Computed values

| Compound | Symmetry | Theory | Remark | Result |
|---|---|---|---|---|
| TiAgMoAl5 | P4/mmm | GGA-PBEsol | another spin order may be lower | magnetic moment 0.62 μB per formula unit |
| B1 NdTe | - | r²SCAN | other calculations of this phase find no net moment | magnetic moment per formula unit 3.65 μB |
| PtRuP4 | #4 | r2SCAN+rVV10 | - | magnetic moment 0.00 μB/formula unit |
| MnPrSi | #129 | r²SCAN | 4f moments left out | total spin moment 0.7 μB per formula unit |
| ZnCrSSe | #8 | GGA-PBE | not the ground state | net moment 0.00 μB/formula unit |
| Nb2O3I4 | C2 | r2SCAN+rVV10 | - | total spin moment 0.00 μB per formula unit |
| PtPrSi | #194 | r²SCAN | 4f moments left out | total magnetic moment per formula unit 0.00 μB |
| Fe8Mn | #139 | r²SCAN | - | net magnetic moment 0.00 μB/formula unit |